Computed values

Compound; Space group; Theory; Result
TaCu2; P6/mmm; MACE-MPA-0 (machine-learned potential); volume of the unit cell (3 atoms) 41.68 Å³
Zr2Ti2Mo3N7; R3m; DFT-PBEsol; unit cell volume (hexagonal axes, 42 atoms) 429.3 Å³
AgCrS2; R-3m; DFT-r2SCAN; "volume of the conventional unit cell (hexagonal axes) 235.0 Å³; number of atoms in the cell 12; volume per atom 19.58 Å³"
Be2PH; R-3m; r²SCAN+rVV10; "unit-cell volume (hexagonal axes) 144.2 Å³; number of atoms in the cell 12"
LaZnAl3; I-4m2; DFT-r2SCAN; conventional cell volume (10 atoms) 206.5 Å³
ZnCr2Se4; Fd-3m; SevenNet-l3i5 (machine-learned potential); unit cell volume (Z = 8) 1192 Å³
Na3NiAu2Bi3; P-62m; DFT-r2SCAN; "conventional cell volume 208.1 Å³; number of formula units Z 1"
wurtzite InN; P63mc; GFN1-xTB (tight binding); "unit-cell volume (Z = 2) 69.65 Å³; volume per atom 17.41 Å³"
α-Li2O; -; DFT (LDA); "cell volume V 91.32 Å³; number of atoms in the cell 12"
Ba2CaWO6; I4/m; r²SCAN+rVV10; "unit cell volume (20 atoms) 293.2 Å³; volume per atom 14.66 Å³"
PbO2; C2/m; DFT-r2SCAN; cell volume (Z = 6) 264.5 Å³
HfAgAu7; Fmm2; DFT-r2SCAN; "unit cell volume 644.7 Å³; number of formula units Z 4"
Sr2IrPt3Tl4; P-4m2; DFT-HSE06; "volume of the unit cell 239.7 Å³; number of formula units Z 1; volume per atom 23.97 Å³"
Ti2TaCo6Pt3; Pmm2; DFT (LDA); "volume of the unit cell (12 atoms) 146.1 Å³; volume per atom 12.18 Å³"
Cu6Si2N; Fm-3m; DFT-r2SCAN; cell volume (Z = 4) 424.7 Å³
HfAu2; I4/mmm; PET-OMat-S (machine-learned potential); "unit cell volume (Z = 2) 112.0 Å³; volume per atom 18.67 Å³"
trigonal CsNO3; -; AM05; "unit cell volume 840.6 Å³; number of formula units Z 9"
MoSSe; Pnma; r²SCAN+D3(BJ); "unit cell volume 231.8 Å³; number of formula units Z 4"
HfZr2Ta2N5; R-3m; PET-MAD-S 1.6 (machine-learned potential); "unit cell volume (hexagonal axes) 343.1 Å³; number of atoms in the cell 30"
ZrRu2Zn; P4/mmm; HSE12s; cell volume (4 atoms) 60.19 Å³
Cs2K3Cu7P4; P-3m1; DFT-r2SCAN; "unit-cell volume 402.6 Å³; number of formula units Z 1"
ScAuO2; R-3m; DFT-PBEsol; "volume of the conventional unit cell (hexagonal axes) 162.0 Å³; number of formula units Z 3"
FrYTe2; P63/mmc; DFT-PBEsol; "volume of the unit cell 308.4 Å³; number of formula units Z 2"
Ti7Ge2N10; P-3m1; DFT-r2SCAN; "conventional cell volume 193.8 Å³; number of atoms in the cell 19"